Calculated properties

According to DFT-r2SCAN, La3CoSn (Pm-3m) ((111) biaxial strain, ε_∥ = +1.6%, ε_⊥ = 0) has a lowest zone-center optical phonon frequency (negative if imaginary) of 58.13 1/cm.